Computed values

- TaVSi2Sb2 (P4mm): PBEsol+DMFT Sommerfeld constant 4.242 mJ/(mol K²)